Calculated properties

Pt3Mg5 (#140) was studied in r²SCAN, where its energy of formation equals -0.74 eV/atom.
Ga2Zn5S8 (#119) was studied in PET-OMat-S (machine-learned potential), where its energy of formation equals -0.76 eV/atom.
Within revPBE+D3, Al20V2La (#227) is found to have an energy of formation of -0.20 eV/atom.
Within r2SCAN+U, CuBiNa2F8 (#2) is found to have an energy of formation of -2.38 eV/atom.